Calculated properties

Ag3CuS2 [No. 88], under biaxial strain of -1.6% in the (001) plane
functional: r²SCAN
strong-absorption onset (α = 10 μm⁻¹): 2.058 eV
reflectivity R(λ = 589 nm): 34.86 %
n at 589 nm: 3.799
n at 193 nm: 1.809
193 nm extinction coefficient: 1.695

Pd2PtHg2O8 [No. 12]
functional: TASK
strong-absorption onset (α = 10 μm⁻¹): 1.744 eV
reflectivity R(λ = 589 nm): 30.20 %
n at 589 nm: 3.170
589 nm extinction coefficient: 0.882
n at 193 nm: 1.122
193 nm extinction coefficient: 1.720

Tl2SnSeTe [No. 11]
functional: r²SCAN
remark: doubtful
strong-absorption onset (α = 10 μm⁻¹): 1.264 eV

SrCaGe4O10 [No. 1]
functional: HSE
strong-absorption onset (α = 10 μm⁻¹): 5.580 eV
reflectivity R(λ = 589 nm): 9.530 %
n at 589 nm: 1.893
589 nm extinction coefficient: 0.000
n at 193 nm: 2.213
193 nm extinction coefficient: 0.301

Sr3PSb [Pmmn]
functional: r²SCAN
strong-absorption onset (α = 10 μm⁻¹): 1.983 eV
reflectivity R(λ = 589 nm): 35.73 %
n at 589 nm: 3.796
589 nm extinction coefficient: 0.789
n at 193 nm: 1.296
193 nm extinction coefficient: 1.645

Cs4BiAsO5 [No. 8], lattice fixed to that of Cs4BiSbO5
functional: r²SCAN
strong-absorption onset (α = 10 μm⁻¹): 3.020 eV
reflectivity R(λ = 589 nm): 10.31 %
n at 589 nm: 1.946
589 nm extinction coefficient: 0.000
n at 193 nm: 1.846
193 nm extinction coefficient: 0.773

LuSeH [No. 187]
functional: GGA-PBEsol
strong-absorption onset (α = 10 μm⁻¹): 2.867 eV
reflectivity R(λ = 589 nm): 31.38 %
n at 589 nm: 3.529
589 nm extinction coefficient: 0.239
n at 193 nm: 2.003
193 nm extinction coefficient: 2.441

LaAlTa2O8 [No. 3]
functional: PBE0
strong-absorption onset (α = 10 μm⁻¹): 6.404 eV
reflectivity R(λ = 589 nm): 12.45 %
n at 589 nm: 2.090
589 nm extinction coefficient: 0.000
n at 193 nm: 2.900
193 nm extinction coefficient: 0.158

PdGeS3 [No. 12]
functional: rev-vdW-DF2
strong-absorption onset (α = 10 μm⁻¹): 1.869 eV
reflectivity R(λ = 589 nm): 36.92 %
n at 589 nm: 3.885
589 nm extinction coefficient: 0.878
n at 193 nm: 2.043
193 nm extinction coefficient: 1.870

K2Cu2TiSe4 [No. 21]
functional: GGA-PBEsol
strong-absorption onset (α = 10 μm⁻¹): 2.045 eV
reflectivity R(λ = 589 nm): 32.27 %
n at 589 nm: 3.538
589 nm extinction coefficient: 0.550
n at 193 nm: 1.971
193 nm extinction coefficient: 1.438

Sr2Y2Cu2SeSTe4 [No. 38]
functional: HSE
strong-absorption onset (α = 10 μm⁻¹): 2.919 eV
reflectivity R(λ = 589 nm): 26.96 %
n at 589 nm: 3.154
589 nm extinction coefficient: 0.134
n at 193 nm: 2.109
193 nm extinction coefficient: 1.868

ZrMoWO8 [No. 9]
functional: r²SCAN
strong-absorption onset (α = 10 μm⁻¹): 3.827 eV
reflectivity R(λ = 589 nm): 16.46 %
n at 589 nm: 2.365
589 nm extinction coefficient: 0.000
n at 193 nm: 2.091

AgInTe2 [Pca21]
functional: GW (G₀W₀@HSE06)
remark: doubtful: the run may have ended in a false, metastable or unconverged electronic or spin state
strong-absorption onset (α = 10 μm⁻¹): 1.777 eV
reflectivity R(λ = 589 nm): 33.29 %
n at 193 nm: 1.744
193 nm extinction coefficient: 2.098
expt.: AgInTe2 (chalcopyrite, I-42d): refractive index = 3.4

CsLiO8BrCl [R3m]
functional: GGA-PBEsol
strong-absorption onset (α = 10 μm⁻¹): 4.397 eV
reflectivity R(λ = 589 nm): 8.256 %
n at 589 nm: 1.806
589 nm extinction coefficient: 0.000
n at 193 nm: 2.193
193 nm extinction coefficient: 0.177

LiYO2 [No. 129]
functional: TPSS
strong-absorption onset (α = 10 μm⁻¹): 5.210 eV
reflectivity R(λ = 589 nm): 11.55 %
n at 589 nm: 2.030
589 nm extinction coefficient: 0.012
n at 193 nm: 2.324
193 nm extinction coefficient: 0.625

Y2Ga4ScAlN8 [No. 38], ε = -3% along [001], all other strain components zero
functional: HLE16
strong-absorption onset (α = 10 μm⁻¹): 4.095 eV
reflectivity R(λ = 589 nm): 17.78 %
n at 589 nm: 2.458
589 nm extinction coefficient: 0.000
n at 193 nm: 2.522
193 nm extinction coefficient: 1.745

AgH2OCl [No. 51], under biaxial strain of +2% in the (001) plane
functional: GGA-PBEsol
strong-absorption onset (α = 10 μm⁻¹): 3.747 eV
reflectivity R(λ = 589 nm): 12.01 %
n at 589 nm: 2.060
589 nm extinction coefficient: 0.017
n at 193 nm: 1.938
193 nm extinction coefficient: 0.659

4H-ZnS [P63mc], +1% biaxial strain in the (11-20) plane, other dimensions held
functional: DD-PBE0
strong-absorption onset (α = 10 μm⁻¹): 4.506 eV
reflectivity R(λ = 589 nm): 16.63 %
n at 589 nm: 2.377
589 nm extinction coefficient: 0.000
n at 193 nm: 3.035
193 nm extinction coefficient: 1.351
expt.: unstrained ZnS (phase not stated): refractive index = 2.36 (optical region)

AuRhGeS4 [Imma]
functional: r²SCAN
strong-absorption onset (α = 10 μm⁻¹): 1.428 eV
reflectivity R(λ = 589 nm): 40.78 %
n at 589 nm: 4.073
589 nm extinction coefficient: 1.333
n at 193 nm: 2.085
193 nm extinction coefficient: 1.795

Ga2Al2NAs3 [P-4m2], +2.25% biaxial strain in the (001) plane
functional: N12-SX
strong-absorption onset (α = 10 μm⁻¹): 2.198 eV
reflectivity R(λ = 589 nm): 31.48 %
n at 589 nm: 3.527
589 nm extinction coefficient: 0.311
n at 193 nm: 2.025
193 nm extinction coefficient: 2.942

cubic antiperovskite Ca3GeO, under biaxial strain of +3% in the (001) plane
functional: HSE
strong-absorption onset (α = 10 μm⁻¹): 1.612 eV
reflectivity R(λ = 589 nm): 35.65 %
n at 589 nm: 3.563
589 nm extinction coefficient: 1.152
n at 193 nm: 0.843
193 nm extinction coefficient: 1.310